Calculated properties

Within r²SCAN, MoMn2P12 (C2/c) is found to have a shortest Mn–P bond length of 2.18 Å, a shortest P–P bond length of 2.19 Å and a shortest Mo–P bond length of 2.48 Å.
Within r²SCAN, interstitial Mg in InIr2O6 (P21/m) (remark: may include the filling of a band) is found to have a binding energy of a single interstitial Mg atom of 3.56 eV and an intercalation voltage for one added Mg atom of 1.78 V.
BaCuS3Ti (Cmcm, no. 63) (at 300 K) was studied in r²SCAN, where its lattice contribution to the thermal conductivity equals 3.1 W/m-K, its isotope-pure lattice thermal conductivity (LTC) equals 3.2 W/m-K, its κ_lat (grain size 100 nm) equals 2.4 W/m-K, its thermal diffusivity due to phonons equals 1.7 mm²/s, its constant-volume volumetric heat capacity ρc_v equals 1.87 MJ/(m³ K) and its heat-capacity-weighted anharmonic linewidth-to-frequency ratio in percent equals 2.1.
SnF3 (Fm-3m) was studied in HSE06, where its calculated band gap E_g equals 4.14 eV.
Ga4NiSm (Cmcm, no. 63) was studied in r²SCAN, where its bulk elastic modulus equals 95 GPa.
F6PuRb3 (C2, no. 5) was studied in r²SCAN+U, where its absolute difference between majority- and minority-spin VBM energies equals 4.39 eV and its onset of opposite-spin states above the bottom of the conduction band equals 0.17 eV.
Within r²SCAN, BiPdSe (P3m1, no. 156) is found to have a ΔE_f of -0.31 eV atom⁻¹.
Within r²SCAN + SOC, Fe2Pd7Cu2 (C2/m) is found to have an orbital moment μ_L of Cu for b-axis magnetisation of 0.004 μ_B.
CuRhZr4 (Cmmm, no. 65) was studied in r²SCAN, where its number of electrons in occupied 4d states per Zr atom equals 3.1, its Zr 4d-band center vs. E_F (occupied states) equals -1.75 eV, its number of electrons in occupied 4d states per Rh atom equals 8.3, its Rh 4d-band center vs. E_F (occupied states) equals -3.07 eV, its number of electrons in occupied 3d states per Cu atom equals 9.7 and its Cu 3d-band center vs. E_F (occupied states) equals -3.44 eV.
A Li-for-Cd substitution (LiCd) in AsCdNa (Pnma, no. 62) was studied in HSE06, where its acceptor ionization energy (-1/0) equals 0.02 eV and its E_CBM - E(-1/0) equals 0.22 eV.
Ag2Br8CsNb (P-1, no. 2) was studied in r²SCAN+rVV10, where its V/N equals 33.3 A^3/atom.
AuLa3Rh (Cmcm, no. 63) was studied in r²SCAN, where its D(E_F) with spin-orbit interaction equals 0.85 per eV per atom.